DFT results

With DFT (r2SCAN), we obtain for double perovskite Sr2EuRuO6 (at 300 kelvin) a lattice thermal conductivity within one 100 nm grain (a) of 2.2 W/(m K), a lattice thermal conductivity within one 100 nm grain (b) of 2.2 W/(m K) and a lattice thermal conductivity within one 100 nm grain (c) of 2.4 W/(m K).

With DFT (LDA), we obtain for orthorhombic PbMgSn2Se4 (Cmmm, no. 65) a formation energy of -0.70 eV/atom.

With PBE0, we obtain for a complex of hafnium-site strontium and hafnium-site titanium (Sr_Hf–Ti_Hf) in baddeleyite-type HfO2 (remark: the host may rearrange around Sr_Hf–Ti_Hf(0)) a transition level above valence band (0/-2) of 1.77 eV.

Calculations on orthorhombic NiCu3O6 (Cmmm, no. 65) with DFT (PBEsol) (remark: doubtful) yield a lowest optical phonon at the zone centre (negative if imaginary) of -70.28 cm⁻¹.

Calculations on non-crystalline Ni52B40P8 with DFT (r2SCAN) (remark: a learned potential made the glass) yield a harmonic heat capacity (500 K) of 0.605 J/(g K) and a harmonic heat capacity (600 K) of 0.622 J/(g K).

Calculations on tetragonal Sc4TiSb5(001) surface (I4/mmm, no. 139) (slab thickness = 14.4 Å) with WC yield a work function of 4.08 eV.

With r2SCAN+rVV10 with HSE06 band edges, we obtain for interstitial cadmium (Cd_i) in tetragonal MgCdTe2 (I-42d, no. 122) (remark: further charges may be stable) a transition level above valence band (+2/+1) of 1.41 eV, a transition level below conduction band (+2/+1) of 1.04 eV, a transition level above valence band (+1/0) of 1.59 eV and a transition level below conduction band (+1/0) of 0.86 eV.

With r2SCAN+rVV10, we obtain for C9H16O5Si2 (C2/c) an electron density of states mass of 1.9 m_e, an effective density of conduction states at 300 K of 6.7e+19 per cm³, a distance to the next conduction band of 0.03 eV, a hole mass of 14 m_e, a hole density of states mass of 13 m_e and an effective density of valence states at 300 K of 1.2e+21 per cm³.

Calculations on orthorhombic LaRuZn4 (Cmmm, no. 65) with DFT (r2SCAN) yield a field gradient Vzz (La) of -12.5 ×10²¹ V/m², a field gradient's asymmetry (La) of 0.26, a quadrupole coupling size (La) of 62.3 MHz, a highest NQR line (La) of 13.3 MHz, a field gradient Vzz (Ru) of 18.3 ×10²¹ V/m² and a field gradient's asymmetry (Ru) of 0.47.

With DFT (r2SCAN), we obtain for orthorhombic Y7Te (Cmcm, no. 63) a states at Fermi level with spin-orbit coupling of 0.72 per eV per atom.

With r2SCAN+rVV10, we obtain for tetragonal C2H3InO5 (I-42d, no. 122) a hole mass (in the ab plane) of 5.4 m_e and a hole mass (along c) of 2.2 m_e.

With DFT (r2SCAN), we obtain for cubic Ba2YRhO6 (Fm-3m, no. 225) a states at the Fermi level per eV per atom of its element (Ba 5d) of 0.062, a states at the Fermi level per eV per atom of its element (Y 4d) of 0.089, a states at the Fermi level per eV per atom of its element (Rh 4d) of 1.70 and a states at the Fermi level per eV per atom of its element (O 2p) of 0.22.

With DFT (r2SCAN), we obtain for hexagonal NbVB4 (P6/mmm, no. 191) a calculated band gap of 0.00 eV.

Calculations on ZnGaAlTe3Se (P1) with DFT (r2SCAN) yield a powder d of 47.2 pm/V, a largest d with pump and harmonic polarised alike of 77.0 pm/V and a Miller ratio of 0.154 pm/V.

With DFT (r2SCAN), we obtain for YZn4 (I4/mmm) an absorption of a small sphere in water (400 to 700 nm) of 25 μm²/μm³ and an absorption of a small sphere in water (700 to 1350 nm) of 3.6 μm²/μm³.

Calculations on monoclinic CaCrO2I (C2/m, no. 12) with r2SCAN+U yield a sizes of spin moments (with spin-orbit coupling, Cr) of 2.31 μB.